r2SCAN+rVV10 run on Cs2CoPt2Se4 [Fmmm, no. 69] finished: energy above the convex hull = 34 meV per atom, cohesive energy Ec = 4.05 eV atom⁻¹, ρ = 6.77 g/cm3, formation energy with SOC = -0.744 eV atom⁻¹
DFT (r2SCAN) run on Li2SiF6 (lithium silicofluoride) [P321, no. 150] finished: energy above the convex hull = 0.0 meV per atom, cohesive energy Ec = 4.84 eV atom⁻¹, ρ = 2.99 g/cm3 [experiment: density 2.8 g/cm³ (hexagonal)]
r2SCAN+U run on BaLaMnSnO6 [Cm] finished: energy above the convex hull = 61 meV per atom, ρ = 6.81 g/cm3, formation energy with SOC = -2.718 eV atom⁻¹
r2SCAN+U+rVV10 run on Rb2CrSnCl6 [C2/m, no. 12] finished: energy above the convex hull = 47 meV per atom, ρ = 3.24 g/cm3, formation energy with SOC = -1.648 eV atom⁻¹
r2SCAN+rVV10 run on K2LiPuCl6 [P21/c] finished: energy above the convex hull = 42 meV per atom, cohesive energy Ec = 3.85 eV atom⁻¹, ρ = 3.39 g/cm3, formation energy with SOC = -2.339 eV atom⁻¹
r2SCAN+rVV10 run on Nd6IrBr10 [P-1] (remark: 4f levels left out) finished: energy above the convex hull = 2 meV per atom, ρ = 5.39 g/cm3, total magnetic moment without the 4f contribution = 1 μB per formula unit, formation energy with SOC = -1.871 eV atom⁻¹
r2SCAN+rVV10 run on Ba2BS6 [P21/c, no. 14] finished: energy above the convex hull = 6 meV per atom, cohesive energy Ec = 4.57 eV atom⁻¹, ρ = 3.51 g/cm3
DFT (r2SCAN) run on Sr2CoPN [P21/m, no. 11] finished: energy above the convex hull = 60 meV per atom, cohesive energy Ec = 4.17 eV atom⁻¹, ρ = 4.40 g/cm3
r2SCAN+rVV10 run on monoclinic silicon monoarsenide finished: energy above the convex hull = 0.0 meV per atom, cohesive energy Ec = 4.05 eV atom⁻¹, ρ = 3.74 g/cm3 [experiment: density 3.76 g/cm³]
DFT (r2SCAN) run on RaZn2O3 [I4/mmm, no. 139] finished: energy above the convex hull = 44 meV per atom, cohesive energy Ec = 4.10 eV atom⁻¹, ρ = 8.09 g/cm3, formation energy with SOC = -1.941 eV atom⁻¹
DFT (r2SCAN) run on RbNa3Cu2P2 [Pm, no. 6] finished: energy above the convex hull = 54 meV per atom, cohesive energy Ec = 2.71 eV atom⁻¹, ρ = 3.22 g/cm3
DFT (r2SCAN) run on Ca2FeH6 [Fm-3m] finished: energy above the convex hull = 0.0 meV per atom, cohesive energy Ec = 3.14 eV atom⁻¹, ρ = 2.77 g/cm3
r2SCAN+rVV10 run on C20H20AgF6N4P [I-4] finished: energy above the convex hull = 207 meV per atom, cohesive energy Ec = 4.87 eV atom⁻¹, ρ = 1.80 g/cm3
r2SCAN+rVV10 run on Cs2OsO2Cl4 [I4/mmm, no. 139] finished: energy above the convex hull = 3 meV per atom, cohesive energy Ec = 3.92 eV atom⁻¹, ρ = 4.24 g/cm3, formation energy with SOC = -1.582 eV atom⁻¹
DFT (r2SCAN) run on NaCmNb4O12 [I4/mmm] finished: energy above the convex hull = 62 meV per atom, cohesive energy Ec = 6.54 eV atom⁻¹, ρ = 5.71 g/cm3, M_tot = 0.00 μB per formula unit, formation energy with SOC = -2.938 eV atom⁻¹
DFT (r2SCAN) run on CaBi15Ti12O48 [P1, no. 1] finished: energy above the convex hull = 9 meV per atom, cohesive energy Ec = 5.34 eV atom⁻¹, ρ = 7.71 g/cm3, formation energy with SOC = -2.236 eV atom⁻¹
r2SCAN+rVV10 run on C21H28Cl6O3 [P1, no. 1] finished: energy above the convex hull = 166 meV per atom, cohesive energy Ec = 4.44 eV atom⁻¹, ρ = 1.58 g/cm3
DFT (r2SCAN) run on SrB12Cl12 [P31c, no. 159] finished: energy above the convex hull = 0.0 meV per atom, cohesive energy Ec = 4.71 eV atom⁻¹, ρ = 2.03 g/cm3
DFT (r2SCAN) run on NaAmP2S6 [P-1] finished: energy above the convex hull = 0.0 meV per atom, cohesive energy Ec = 3.76 eV atom⁻¹, ρ = 3.66 g/cm3, formation energy with SOC = -0.989 eV atom⁻¹
DFT (r2SCAN) run on TiO(SeO4) [C2/c, no. 15] finished: energy above the convex hull = 19 meV per atom, cohesive energy Ec = 4.81 eV atom⁻¹, ρ = 3.73 g/cm3
r2SCAN+rVV10 run on SbF3 (Swarts reagent) [Ama2, no. 40] finished: energy above the convex hull = 0.0 meV per atom, cohesive energy Ec = 3.87 eV atom⁻¹, ρ = 4.78 g/cm3, formation energy with SOC = -2.498 eV atom⁻¹ [experiment: cohesive energy 352 kcal/mol (298 K), density 4.43 g/cm³ (calculated from X-ray cell), formation enthalpy -216.6 kcal/mol (298 K)]
r2SCAN+rVV10 run on C4H12I3O2S2Tl [C2/c, no. 15] finished: energy above the convex hull = 129 meV per atom, cohesive energy Ec = 3.54 eV atom⁻¹, ρ = 3.15 g/cm3, formation energy with SOC = -0.311 eV atom⁻¹
DFT (r2SCAN) run on SrZrO3 [Cmcm] finished: energy above the convex hull = 7 meV per atom, cohesive energy Ec = 6.79 eV atom⁻¹, ρ = 5.41 g/cm3 [experiment: SrZrO3 (perovskite, Pnma): density 5.458 g/cm³ (from unit-cell volume)]
r2SCAN+rVV10 run on RbSrAcCl6 [P-31c] finished: energy above the convex hull = 128 meV per atom, cohesive energy Ec = 4.31 eV atom⁻¹, ρ = 3.13 g/cm3, formation energy with SOC = -2.699 eV atom⁻¹